According to r2SCAN, zinc blende BeSe has a band gap's slope at 300 K (by thermal expansion) of 0.04 meV/K, a band gap's zero point shift (by thermal expansion) of 19 meV and a band gap's shift at 300 K (by thermal expansion) of 26 meV.

At the r2SCAN level, ZnMgSe<sub>2</sub> in #115 shows a band gap's slope at 300 K of -0.66 meV/K, a band gap's zero point shift of -118 meV, a band gap's shift at 300 K of -253 meV, a band gap's change from 0 to 300 K of -135 meV and a mean electronic permittivity of 5.20.

At the r2SCAN level, Zn<sub>2</sub>CdMgTe<sub>4</sub> in #121 shows a band gap's slope at 300 K of -0.49 meV/K, a band gap's zero point shift of -65 meV, a band gap's shift at 300 K of -176 meV, a band gap's change from 0 to 300 K of -111 meV and a mean electronic permittivity of 6.90.

At the r2SCAN level, 2H-SiC shows a band gap's slope at 300 K (by vibrations at a fixed lattice) of -0.20 meV/K, a band gap's zero point shift (by vibrations at a fixed lattice) of -196 meV and a band gap's shift at 300 K (by vibrations at a fixed lattice) of -223 meV.

According to r2SCAN, Mg3CdSe4 in P-43m has a band gap's slope at 300 K of -0.76 meV/K, a band gap's zero point shift of -144 meV, a band gap's shift at 300 K of -303 meV, a band gap's change from 0 to 300 K of -159 meV and a mean electronic permittivity of 4.70.

At the r2SCAN level, AlGaO<sub>3</sub> in #155 shows a band gap's slope at 300 K (by thermal expansion) of -0.25 meV/K, a band gap's zero point shift (by thermal expansion) of -111 meV and a band gap's shift at 300 K (by thermal expansion) of -148 meV.

According to r2SCAN, Cd<sub>3</sub>HgS<sub>4</sub> in #215 has a band gap's slope at 300 K (by thermal expansion) of -0.02 meV/K, a band gap's zero point shift (by thermal expansion) of -9 meV and a band gap's shift at 300 K (by thermal expansion) of -10 meV.

At the r2SCAN level, CuAu-ordered Ga<sub>2</sub>SbAs shows a band gap's slope at 300 K (by vibrations at a fixed lattice) of -0.18 meV/K, a band gap's zero point shift (by vibrations at a fixed lattice) of -22 meV and a band gap's shift at 300 K (by vibrations at a fixed lattice) of -63 meV.

According to r2SCAN, CuAu-I ordered InGaAs2 in P-4m2 has a band gap's slope at 300 K of -0.30 meV/K, a band gap's zero point shift of -47 meV, a band gap's shift at 300 K of -108 meV, a band gap's change from 0 to 300 K of -61 meV and a mean electronic permittivity of 12.60.

At the r2SCAN level, alpha-Cu<sub>2</sub>BaSe<sub>2</sub> shows a band gap's slope at 300 K of -0.17 meV/K, a band gap's zero point shift of -50 meV, a band gap's shift at 300 K of -81 meV, a band gap's change from 0 to 300 K of -31 meV and a mean electronic permittivity of 9.00.